{"compound": "Cs₃K₃TeS₂Se₃", "space_group": "No. 146", "method": "DFT-LDA", "cell volume V (hexagonal axes) [Å³]": 1288, "number of formula units Z": 3}